With r²SCAN+rVV10, we obtain for K₂BaSbH in P4/mmm a mean electron effective mass of 0.43 electron masses. Calculations on BaCaNiF₆ in P3̄1c with r²SCAN+U yield a gap slope with pressure of 10.7 meV/GPa, a theoretical gap slope with log volume of -0.63 eV, a theoretical least direct gap slope with log volume of -0.68 eV, a log moment slope with log volume of -0.01 and a hydrostatic bulk modulus of 59.3 GPa. With r²SCAN shifted to the HSE06 gap, we obtain for CuAuSeS3 in P21/m a refractive index at 589 nm (at 45° from a) of 3.72, a refractive index at 589 nm (at 38° from c) of 4.82 and a refractive index at 589 nm (along b) of 5.14. With anisotropic Eliashberg theory in r²SCAN, we obtain for Zr₃Nb₂MoC₆ in R3m a superconducting temperature by anisotropic Eliashberg theory in r2SCAN of 8.2 K. Calculations on the (11-21) surface of In2WO4 in P-3m1 with DFT-r2SCAN (remark: perhaps lowered by a distortion) yield a surface energy of 0.07 J/m². Calculations on MgPd3Au3 in P63/m with DFT-r2SCAN yield a resistivity times mean free path along worst axis of 20.5 ×10⁻¹⁶ Ω m². With DFT-HSE06, we obtain for Al on Si's site next to Al on Si's site in alpha-quartz SiO2 in P3221 a transition level above valence band (-1/-2) of 3.39 eV and a transition level below conduction band (-1/-2) of 4.39 eV. With Boltzmann equation in r²SCAN, we obtain for Ra₂Sc₂O₅ in Pbam a share of the lattice thermal conductivity that is tunnelling between modes at 300 K by the Boltzmann equation in r2SCAN of 7.75 %, a ratio of the best direction's lattice thermal conductivity to the worst's at 300 K by the Boltzmann equation in r2SCAN of 1.19, a lattice thermal conductivity in its worst direction at 300 K by the Boltzmann equation in r2SCAN of 4.48 W/(m K), a mean width of the phonons, as a share of their frequency, at 300 K by the Boltzmann equation in r2SCAN of 2.23 % and a mean lattice thermal conductivity in r2SCAN at 300 K of 4.84 W/(m K). Calculations on tetragonal bismuth(III) oxychloride with r²SCAN+rVV10 yield a distance to the next valence band of 0.00 eV. Calculations on the (010) surface plane of SrCaYRuO₆ in Pc (outermost layer O, subsurface O and Sr) with DFT-r2SCAN yield an outer atoms move out from slab middle (O) of -0.34 Å. Calculations on Yb₂H₂BrCl in P4mm with DFT-HSE06 yield an elastic Debye temperature of 181.1 K. With DFT-r2SCAN, we obtain for V₃MnRu₂ in P4/mmm a quadrupole coupling size (Ru) of 3.98 MHz and a highest NQR line (Ru) of 1.19 MHz. Calculations on tetragonal CdSnP₂(101)/tetragonal ZnGeAs₂(101), lattice match 3 with r²SCAN+rVV10 yield a work of separation of 1.74 J/m² and a shortest distance across of 2.32 Å. With DFT-r2SCAN, we obtain for Eu2BN2I in P21/m a gap slope with pressure of 46.3 meV/GPa, a theoretical gap slope with log volume of -1.73 eV, a theoretical least direct gap slope with log volume of -2.10 eV, a log moment slope with log volume of 0.01 and a hydrostatic bulk modulus of 37.4 GPa. Calculations on Ca₂CuTeO₆ in P2₁/c with r²SCAN+U yield a Curie Weiss temperature of -15 K. With DFT-r2SCAN, we obtain for NiAl₁₂ in Im3̄ a colour CIELAB (L*) of 93, a colour CIELAB (a*) of 0.00, a colour CIELAB (b*) of 1 and a colour CIELAB (C*) of 1.